Calculated properties

Q: What does PBEsol+DMFT give for Mo1 Ni7 (Fm3̄m, No. 225)?
A: The γel is 28.992 mJ/(mol K²).

Q: What does PBEsol+DMFT give for Al3 Hf2 Mn1 Ti1 (P6mm, No. 183) (-1% strain applied along the [112̄0] axis)?
A: The γel is 35.161 mJ/(mol K²).

Q: What does PBEsol+DMFT give for TiTaCo2Ge2 (P4mm)?
A: The γel is 8.862 mJ/(mol K²).

Q: What does PBEsol+DMFT give for Mg1 Ru4 Zr3 (C2/m, No. 12)?
A: The γel is 9.640 mJ/(mol K²).

Task: estimate the PBEsol+DMFT result for Hf1 Mo1 Pt1 S6 (P3m1, No. 156).
Answer: γel 6.003 mJ/(mol K²)

Q: What does PBEsol+DMFT give for C1 N2 Nb1 V2 (Imm2, No. 44)?
A: The γel is 4.308 mJ/(mol K²).

Task: estimate the PBEsol+DMFT result for NiCu2 (P-3m1).
Answer: γel 7.395 mJ/(mol K²)

Task: estimate the PBEsol+DMFT result for Cr6FePt5 (Immm).
Answer: γel 83.64 mJ/(mol K²)